Formula; Symmetry; Method; Result
AlGaP2; Cm, #8; r2SCAN+D3(BJ); unit cell volume (24 atoms) 482.8 Å³
Sr2AcUO6; P21/c; r2SCAN+U; "unit cell volume (20 atoms) 338.2 Å³; volume per atom 16.91 Å³"
CCrV; P21212, #18; DFT (PBE); "unit cell volume (Z = 4) 124.1 Å³; volume per atom 10.34 Å³"
MgHg2TeO6; R-3; r2SCAN meta-GGA; "volume of the unit cell (hexagonal axes, Z = 3) 359.4 Å³; volume per atom 11.98 Å³"
manganese(II) chloride; Pmmn, #59; r2SCAN+rVV10; unit cell volume (Z = 2) 135.7 Å³
LaSiZn3; P4mm, #99; r2SCAN meta-GGA; "unit cell volume 93.91 Å³; number of formula units Z 1; volume per atom 18.78 Å³"
CGeN2O4Pr2; P-1, #2; r2SCAN meta-GGA; "conventional cell volume 282.8 Å³; number of formula units Z 2; volume per atom 14.14 Å³"
AgBi3S6; P-1, #2; HISS; cell volume V (Z = 1) 244.6 Å³
In2Se5Sn2; C2/m, #12; r2SCAN+rVV10; "conventional cell volume 546.5 Å³; number of atoms in the cell 18"
GeSi3; P-6m2, #187; GFN1-xTB (tight binding); "unit cell volume 180.5 Å³; number of formula units Z 2; volume per atom 22.56 Å³"
Ca2Cu19Li8; P-3m1, #164; r2SCAN+rVV10; "conventional cell volume (29 atoms) 415.9 Å³; volume per atom 14.34 Å³"
Ag2BeS4Sn; I-42m, #121; r2SCAN meta-GGA; "unit cell volume (16 atoms) 338.1 Å³; volume per atom 21.13 Å³"
lanthanum aluminate; Imma, #74; DFT (PBEsol); unit cell volume (Z = 4) 215.8 Å³
scandium fluoride; Pm-3m, #221; r2SCAN0; "unit-cell volume 64.76 Å³; number of formula units Z 1"
Ba2Br2Cu3O4; I4/mmm, #139; r2SCAN meta-GGA; "volume of the unit cell 455.0 Å³; number of atoms in the cell 22"
GeSi5; C2/m, #12; PET-OMAD-S (machine-learned potential); "unit cell volume (Z = 4) 490.2 Å³; volume per atom 20.42 Å³"
Ge5C3; P3m1; r2SCAN meta-GGA; unit cell volume (8 atoms) 125.0 Å³
SiSn; P2/c; GFN1-xTB (tight binding); "unit cell volume 76.08 Å³; number of formula units Z 2"
Ge4Ni2TiZr; P4mm, #99; BEEF-vdW; "cell volume 125.7 Å³; number of formula units Z 1"
Y3Zn; Cmmm; SG4; "unit-cell volume 214.0 Å³; number of atoms in the cell 8"
TaW2ReS8; P-6m2; PBE+D3(BJ); "unit-cell volume (Z = 1) 212.0 Å³; volume per atom 17.67 Å³"
Fe6Ge6Mg; P6/mmm, #191; DFT (PBEsol); unit-cell volume (Z = 1) 168.1 Å³
α-silver gallium oxide; -; r2SCAN+rVV10; "volume of the conventional unit cell (hexagonal axes) 142.1 Å³; number of atoms in the cell 12; volume per atom 11.84 Å³"
B2 MoW; -; DFT (PBEsol); "unit cell volume 30.99 Å³; number of formula units Z 1"